Simulation summary

1. chalcopyrite GaAgTe2, element: Ag: a learned potential, harmonic, on a structure that the potential relaxed and DFT didn't first phononic band gap edge ratio from a machine-learned interatomic potential (upper/lower, 1 when there is no gap) 1.31, MLIP zero-point energy E_ZPE 22.3 meV atom⁻¹, vibrational entropy at 298 K from a machine-learning potential 175.6 J/(mol K), average vibrational frequency of Ag from a machine-learning potential 84 cm^-1, single-axis rms vibrational amplitude of silver at 298 K with a machine learning interatomic potential 0.167 Å [experimental value: standard entropy = 186.8 J/(mol K) (298 K, EMF)]
2. half-Heusler AlLiGe: a learned potential, harmonic, on a structure that the potential relaxed and DFT didn't first phononic band gap edge ratio from a machine-learned interatomic potential (upper/lower, 1 when there is no gap) 1.2, MLIP zero-point energy E_ZPE 47.1 meV atom⁻¹, vibrational entropy at 298 K from a machine-learning potential 72.0 J/(mol K)
3. cubic Rh3MgB (Pm-3m): PET-MAD, harmonic (on a structure that the potential relaxed and DFT didn't) first phononic band gap edge ratio from a machine-learned interatomic potential (upper/lower, 1 when there is no gap) 1.82, MLIP zero-point energy E_ZPE 44.5 meV atom⁻¹, vibrational entropy at 298 K from a machine-learning potential 151.0 J/(mol K), harmonic phonon heat capacity at 298 K calculated with a machine-learned potential 108.0 J/(mol K), wavenumber of the octahedral tilting phonon calculated with a machine-learned force field (negative when imaginary) 60 cm^-1
4. cubic NiLiH3 (Pm-3m): a learned potential, harmonic, on a structure that the potential relaxed and DFT didn't first phononic band gap edge ratio from a machine-learned interatomic potential (upper/lower, 1 when there is no gap) 2.19, MLIP zero-point energy E_ZPE 132.1 meV atom⁻¹, vibrational entropy at 298 K from a machine-learning potential 60.0 J/(mol K), wavenumber of the octahedral tilting phonon calculated with a machine-learned force field (negative when imaginary) 237 cm^-1
5. hexagonal AlUSi (P6/mmm): PET-OMat, harmonic, on a structure that the potential relaxed and DFT didn't first phononic band gap edge ratio from a machine-learned interatomic potential (upper/lower, 1 when there is no gap) 1.2, MLIP zero-point energy E_ZPE 38.2 meV atom⁻¹, vibrational entropy at 298 K from a machine-learning potential 93.3 J/(mol K)
6. orthorhombic BaAg2O4 (Fmmm): a learned potential, harmonic, on a structure that the potential relaxed and DFT didn't first phononic band gap edge ratio from a machine-learned interatomic potential (upper/lower, 1 when there is no gap) 1.4, MLIP zero-point energy E_ZPE 57.3 meV atom⁻¹, vibrational entropy at 298 K from a machine-learning potential 175.7 J/(mol K)
7. monoclinic K2NbO4H (Cm): a learned potential, harmonic, on a structure that the potential relaxed and DFT didn't first phononic band gap edge ratio from a machine-learned interatomic potential (upper/lower, 1 when there is no gap) 1.06, MLIP zero-point energy E_ZPE 87.9 meV atom⁻¹, vibrational entropy at 298 K from a machine-learning potential 168.0 J/(mol K)
8. GdMgOsH6 (F-43m), element: H: a learned potential, harmonic, on a structure that the potential relaxed and DFT didn't first phononic band gap edge ratio from a machine-learned interatomic potential (upper/lower, 1 when there is no gap) 1.07, MLIP zero-point energy E_ZPE 138.4 meV atom⁻¹, vibrational entropy at 298 K from a machine-learning potential 138.6 J/(mol K), average vibrational frequency of H from a machine-learning potential 1050 cm^-1, single-axis rms vibrational amplitude of hydrogen at 298 K with a machine learning interatomic potential 0.166 Å
9. orthorhombic InCaCsTe3 (Cmcm), element: Cs: a learned potential, harmonic, on a structure that the potential relaxed and DFT didn't first phononic band gap edge ratio from a machine-learned interatomic potential (upper/lower, 1 when there is no gap) 1.18, MLIP zero-point energy E_ZPE 18.8 meV atom⁻¹, vibrational entropy at 298 K from a machine-learning potential 286.2 J/(mol K), average vibrational frequency of Cs from a machine-learning potential 50 cm^-1
10. orthorhombic Ca2SiO4 (P2_12_12_1): a learned potential, harmonic, on a structure that the potential relaxed and DFT didn't first phononic band gap edge ratio from a machine-learned interatomic potential (upper/lower, 1 when there is no gap) 1.04, MLIP zero-point energy E_ZPE 76.3 meV atom⁻¹, vibrational entropy at 298 K from a machine-learning potential 132.3 J/(mol K) [experimental value: Ca2SiO4 (β (larnite), P21/c): standard entropy = 127.6 J/(mol K) (298.15 K)]
11. tetragonal InTlS2 (I-4m2): a learned potential, harmonic, on a structure that the potential relaxed and DFT didn't first phononic band gap edge ratio from a machine-learned interatomic potential (upper/lower, 1 when there is no gap) 1.53, MLIP zero-point energy E_ZPE 28.4 meV atom⁻¹, vibrational entropy at 298 K from a machine-learning potential 165.2 J/(mol K)
12. hexagonal BiCuSr (P6_3/mmc), element: Sr: a learned potential, harmonic, on a structure that the potential relaxed and DFT didn't first phononic band gap edge ratio from a machine-learned interatomic potential (upper/lower, 1 when there is no gap) 1, MLIP zero-point energy E_ZPE 18.7 meV atom⁻¹, vibrational entropy at 298 K from a machine-learning potential 136.5 J/(mol K), average vibrational frequency of Sr from a machine-learning potential 103 cm^-1, single-axis rms vibrational amplitude of strontium at 298 K with a machine learning interatomic potential 0.105 Å
13. orthorhombic MoO3 (Ama2): a learned potential, harmonic, on a structure that the potential relaxed and DFT didn't first phononic band gap edge ratio from a machine-learned interatomic potential (upper/lower, 1 when there is no gap) 1, MLIP zero-point energy E_ZPE 77.2 meV atom⁻¹, vibrational entropy at 298 K from a machine-learning potential 74.0 J/(mol K) [experimental value: MoO3 (orthorhombic, Pnma): standard entropy = 77.7 J/(mol K) (298 K)]
14. La3AgSnS7 (P63): a learned potential, harmonic, on a structure that the potential relaxed and DFT didn't first phononic band gap edge ratio from a machine-learned interatomic potential (upper/lower, 1 when there is no gap) 1.04, MLIP zero-point energy E_ZPE 35.0 meV atom⁻¹, vibrational entropy at 298 K from a machine-learning potential 386 J/(mol K)
15. trigonal CsSbF6 (P3m1): a learned potential, harmonic, on a structure that the potential relaxed and DFT didn't first phononic band gap edge ratio from a machine-learned interatomic potential (upper/lower, 1 when there is no gap) 1.77, MLIP zero-point energy E_ZPE 50.8 meV atom⁻¹, vibrational entropy at 298 K from a machine-learning potential 268.8 J/(mol K)
16. monoclinic Cu9K2Se8 (C2/m), element: K: a learned potential, harmonic, on a structure that the potential relaxed and DFT didn't first phononic band gap edge ratio from a machine-learned interatomic potential (upper/lower, 1 when there is no gap) 1.1, MLIP zero-point energy E_ZPE 24.8 meV atom⁻¹, vibrational entropy at 298 K from a machine-learning potential 758 J/(mol K), average vibrational frequency of K from a machine-learning potential 104 cm^-1
17. Yb2VO4 (P42/ncm): a learned potential, harmonic, on a structure that the potential relaxed and DFT didn't first phononic band gap edge ratio from a machine-learned interatomic potential (upper/lower, 1 when there is no gap) 1.06, MLIP zero-point energy E_ZPE 55.8 meV atom⁻¹, vibrational entropy at 298 K from a machine-learning potential 165.9 J/(mol K)
18. tetragonal Pd2LiH2 (I4/mmm), element: H: a learned potential, harmonic, on a structure that the potential relaxed and DFT didn't first phononic band gap edge ratio from a machine-learned interatomic potential (upper/lower, 1 when there is no gap) 1.32, MLIP zero-point energy E_ZPE 73.1 meV atom⁻¹, vibrational entropy at 298 K from a machine-learning potential 106.5 J/(mol K), average vibrational frequency of H from a machine-learning potential 688 cm^-1, single-axis rms vibrational amplitude of hydrogen at 298 K with a machine learning interatomic potential 0.175 Å
19. tetragonal TaScO4 (I-4m2): PET-MAD, harmonic (on a structure that the potential relaxed and DFT didn't) first phononic band gap edge ratio from a machine-learned interatomic potential (upper/lower, 1 when there is no gap) 1, MLIP zero-point energy E_ZPE 68.5 meV atom⁻¹, vibrational entropy at 298 K from a machine-learning potential 113.4 J/(mol K), harmonic phonon heat capacity at 298 K calculated with a machine-learned potential 112.8 J/(mol K)
20. trigonal Cu3TlSe2 (P-3m1), element: Cu: PET-OMAD, harmonic (on a structure that the potential relaxed and DFT didn't) first phononic band gap edge ratio from a machine-learned interatomic potential (upper/lower, 1 when there is no gap) 1.06, MLIP zero-point energy E_ZPE 22.6 meV atom⁻¹, vibrational entropy at 298 K from a machine-learning potential 276.0 J/(mol K), harmonic phonon heat capacity at 298 K calculated with a machine-learned potential 143.4 J/(mol K), average vibrational frequency of Cu from a machine-learning potential 135 cm^-1, single-axis rms vibrational amplitude of copper at 298 K with a machine learning interatomic potential 0.163 Å
21. Gd2OsH6 (Fm-3m), element: H: a learned potential, harmonic, on a structure that the potential relaxed and DFT didn't first phononic band gap edge ratio from a machine-learned interatomic potential (upper/lower, 1 when there is no gap) 3.74, MLIP zero-point energy E_ZPE 136.4 meV atom⁻¹, vibrational entropy at 298 K from a machine-learning potential 152.1 J/(mol K), average vibrational frequency of H from a machine-learning potential 1049 cm^-1, single-axis rms vibrational amplitude of hydrogen at 298 K with a machine learning interatomic potential 0.160 Å
22. KNi2F8 (P-1): PET-OMat, harmonic (on a structure that the potential relaxed and DFT didn't) first phononic band gap edge ratio from a machine-learned interatomic potential (upper/lower, 1 when there is no gap) 1.08, MLIP zero-point energy E_ZPE 51.5 meV atom⁻¹, vibrational entropy at 298 K from a machine-learning potential 289 J/(mol K), harmonic phonon heat capacity at 298 K calculated with a machine-learned potential 229 J/(mol K)
23. trigonal ZrLiNaF6 (P-31m), element: Li: a learned potential, harmonic, on a structure that the potential relaxed and DFT didn't first phononic band gap edge ratio from a machine-learned interatomic potential (upper/lower, 1 when there is no gap) 1.02, MLIP zero-point energy E_ZPE 51.8 meV atom⁻¹, vibrational entropy at 298 K from a machine-learning potential 213.3 J/(mol K), average vibrational frequency of Li from a machine-learning potential 308 cm^-1, single-axis rms vibrational amplitude of lithium at 298 K with a machine learning interatomic potential 0.135 Å
24. α-AlLiO2: a learned potential, harmonic, on a structure that the potential relaxed and DFT didn't first phononic band gap edge ratio from a machine-learned interatomic potential (upper/lower, 1 when there is no gap) 1, MLIP zero-point energy E_ZPE 87.0 meV atom⁻¹, vibrational entropy at 298 K from a machine-learning potential 44.4 J/(mol K) [experimental value: AlLiO2 (phase not stated): standard entropy = 53.3 J/(mol K) (298 K)]